Calculated properties

DFT (r2SCAN) predicts that SmO₂H₂Cl in Pnma (at 300 K) has a median group velocity vg of the heat carriers in the direction of maximum thermal conductivity of 2.3 km/s and a median phonon lifetime (heat-carrying modes, κ_max direction) of 6.6 ps. r2SCAN+U gives KLiNpBr6 in P-31c an E_above_hull of 12 meV/atom and a ρ of 3.99 g cm⁻³. linear response in r2SCAN gives RhSr₂Ge in R3m an electron-phonon coupling constant λ of 0.50. hybrid DFT (HSE06) predicts that calcium gallogermanate in C2 has a calculated E_gap of 5.08 eV. r2SCAN+rVV10 predicts that BiSnGaTe in R3m has an imaginary part of the interband dielectric function at 3 eV of 18 and an imaginary part of the interband dielectric function at 5 eV of 8.3. HSE06 with spin–orbit coupling predicts that electrons in BaHfS3 in Pnma has a maximum PF/τ at 300 K of 16 ×10¹⁰ W/(m K² s), a maximum PF/τ at 600 K of 44 ×10¹⁰ W/(m K² s) and a maximum PF/τ at 900 K of 72 ×10¹⁰ W/(m K² s). DFT (r2SCAN) gives beta-GaCo (no spin) a formation energy from the elements of -0.16 eV per atom. In the lab, GaCo (B2, Pm-3m) shows a formation enthalpy of -71 kJ/mol. r2SCAN+rVV10 predicts that TlSbO2 in C2/c (at 300 K) has a cubic-to-harmonic force ratio in percent at classical thermal displacements of 17, a percent 4-phonon contribution to τ⁻¹ of heat-carrying phonons of 13 and a wave-like tunneling share of κL in percent of 6. r2SCAN+rVV10 gives Mg2InBi in P21/m an elastic shear modulus of 15.5 GPa, an elastic modulus (E) of 41.5 GPa, a Poisson's ratio σ of 0.34, a ρ of 6.12 g cm⁻³, a bulk modulus B of 41.9 GPa and an A^U of 0.24. DFT-PBEsol gives In₂CuIr in Pmmm a bulk modulus B of 144 GPa. DFT (r2SCAN) gives BaPtIn in P213 a real part of the relative permittivity at 633 nm of 5.5 and an imaginary part of the dielectric function at 633 nm of 12. DFT (r2SCAN) gives GaPt₂Ti₂Sb in I4̄2d an E_above_hull of 0.0 meV/atom, a cohesive energy of 5.31 eV per atom, a ρ of 9.99 g cm⁻³ and a formation energy per atom including spin-orbit coupling of -0.951 eV per atom. HSE06+D3(BJ) predicts that PtHf₃Se₈ in P3̄m1 (-4.5% biaxial strain in the (0001) plane) has a calculated E_gap of 0.34 eV. r2SCAN+rVV10 gives Ag(111) on B-ended AlB2(0001) (aluminium diboride structure) a work of interfacial separation per unit area of 2.14 J/m^2, a work of adhesion (capped at twice the metal surface energy) of 2.14 J/m^2, an angle of contact of 44 ° and a vertical distance across the interface of 2.14 Å. DFT (r2SCAN) gives AgNa₅S₃ in C2/c a zz component of the Ag electric-field-gradient tensor in its principal axis system of -3.59 ×10²¹ V/m² and a η of the EFG at Ag of 0.93. DFT-PBEsol gives Sn₄CoFe in I422 a formation energy from the elements of -0.08 eV per atom. DFT (LDA) gives ordered In₀.₅Ga₀.₅Te in P3m1 (+2.4% biaxial strain in the (0001) plane) (remark: without LO-TO splitting) a highest Γ-point phonon frequency of 243 cm^-1. r2SCAN+rVV10 shifted to the HSE06 gap gives AlYSrSe₄ in P2₁/m a refractive index in the long-wavelength limit of 2.43, a high-frequency relative permittivity of 5.89, a refractive index at 589 nm of 2.58, a Δn (long-wavelength limit) of 0.053, a Δn at 589 nm of 0.044 and a direct optical absorption onset E_onset at 1 μm⁻¹ of 3.13 eV. r2SCAN with spin–orbit coupling gives electron carriers in SrBa₂BN₃ in P4/mmm (remark: The undoped crystal's own electrons and holes change the coefficient by 10 μV/K or more up to 10¹⁸ per cm³ at 900 K, and the second set's often at heavier doping and lower temperature too. Those values hang on the gap, and on giving electrons and holes the same relaxation time. r2SCAN usually makes a gap too narrow) a maximum PF/τ at 300 K of 8.9 ×10¹⁰ W/(m K² s), a maximum PF/τ at 600 K of 28 ×10¹⁰ W/(m K² s) and a maximum PF/τ at 900 K of 54 ×10¹⁰ W/(m K² s). r2SCAN with HSE06 band edges predicts that P at the C position (P_C) in moissanite-6H (carborundum) (site 2b at 1/3 2/3 0.71, in the growth that favours it most) (remark: further charges may be stable) has a formation energy E_f of the defect with charge +1 for a Fermi level at the top of the valence band of -0.06 eV and a formation energy E_f of the defect with charge 0 for a Fermi level at the top of the valence band of 2.77 eV. r2SCAN+rVV10 gives C₂₄H₁₆Cl₂CuN₂O₄ in P1̄ a magnetization of 0.023 T. DFT (r2SCAN) gives Eu5Ru2O12 in C2/m (at 600 K) a lattice thermal conductivity κL of an individual 100 nm crystallite along the a axis of 2.9 W/(m K), an intragrain lattice thermal conductivity along b for a grain size of 100 nm of 4.1 W/(m K) and a κL along c in a single 100 nm grain of 2.4 W/(m K). hybrid DFT (HSE06) gives TaMo5 in Cmmm (at 5 GPa) a lowest zone-center optical phonon frequency (negative if imaginary) of 167.9 cm^-1. DFT (r2SCAN) gives GaAuHf in F4̄3m a formation energy from the elements of -0.57 eV per atom.